Calculated properties

formula, case, method, remark, result
"amorphous N-Si (42.9 at.% Si, balance N)", "Si on the N site (Si_N), average over sites", HSE06 hybrid DFT, this method failed its lab check in oxides; a learned potential made the glass, "defect U_eff, charge state +1 2.07 eV; defect U_eff, charge state 0 -0.47 eV"
amorphous Ga–O (40 at.% Ga and 60 at.% O), "W atom occupying a Ga site (W_Ga), average over sites", HSE06 hybrid DFT, this method failed its lab check; a learned potential made the glass, "defect U_eff, charge state +2 0.68 eV; defect U_eff, charge state +1 0.55 eV; defect U_eff, charge state 0 0.52 eV"
amorphous ZrO2, "holes trapped by the film itself, mean over sites", HSE06 hybrid DFT, this method failed its lab check; a learned potential made the glass, "defect U_eff, charge state +1 -0.79 eV"